Computed values

Crystal  Symmetry  System  Functional  Median mean free path (MFP) of heat-conducting phonons [nm]  Median vg (heat carriers) [km/s]  Median lifetime of heat-carrying phonons [ps]
Hg2Ge2AsP3  C2  at 300 K  r²SCAN  54  1.9  29
cesium manganese chloride (CsMn₄Cl₉)  No. 88  calculated at 300 K  r²SCAN+U+rVV10  20  1.9  9.2
zirconium titanium sulfide (Zr₂TiS₆)  No. 12  calculated at 300 K  r²SCAN+rVV10  58  3.3  18
barium copper chromium telluride (BaCuCrTe₃)  No. 11  calculated at 600 K  r²SCAN+rVV10  13  1.7  6.9
Ti  No. 191  calculated at 300 K  r²SCAN  29  3.3  8.7
erbium magnesium selenide (Er₂MgSe₄)  No. 227  calculated at 600 K  r²SCAN+rVV10  56  1.8  20
intermetallic Mn₃Pt  No. 115  calculated at 300 K  r²SCAN  12  2.1  5.8
silver cadmium indium selenide (AgCd₂InSe₄)  No. 121  calculated at 300 K  r²SCAN+rVV10  34  1.6  22
yttrium manganese aluminum sulfide (Y₃MnAlS₇)  No. 173  calculated at 600 K  r²SCAN  16  2.8  4.8
hexagonal Mn3Ge  P63/mmc  at 300 K  r²SCAN  9.5  2.2  4.5
ordered W₀.₇₅Mo₀.₂₅Se₂  No. 187  calculated at 300 K  r²SCAN+rVV10  150  2.6  48
La₂MnZnAs₂O₂  No. 115  calculated at 600 K  r²SCAN  15  2.4  6.8
LaSeF  P-6m2  at 600 K  r²SCAN  12  2.5  4.4
Nd2WO6  P212121  at 300 K  r²SCAN  53  2.4  17
copper magnesium cobalt fluoride (CuMgCoF₆)  No. 15  calculated at 300 K  r²SCAN+U  8.0  2.6  3.1
ZnO  P3m1  at 300 K  r²SCAN  120  2.7  45